- SrIrO4 (Pbcm): r2SCAN root-mean-square displacement of strontium atoms along a at 298 K 0.088 Å, root-mean-square displacement of strontium atoms along b at 298 K 0.078 Å, √⟨u_c²⟩ of Sr at 298 K 0.082 Å, root-mean-square displacement of iridium atoms along a at 298 K 0.059 Å, root-mean-square displacement of iridium atoms along b at 298 K 0.055 Å, √⟨u_c²⟩ of Ir at 298 K 0.053 Å
- Y6SbO12 (R-3): r2SCAN √⟨u_c²⟩ of Y at 298 K 0.068 Å, rms displacement of Y perpendicular to c at 298 K 0.075 Å, √⟨u_c²⟩ of Sb at 298 K 0.056 Å, rms displacement of Sb perpendicular to c at 298 K 0.057 Å, √⟨u_c²⟩ of O at 298 K 0.080 Å, rms displacement of O perpendicular to c at 298 K 0.082 Å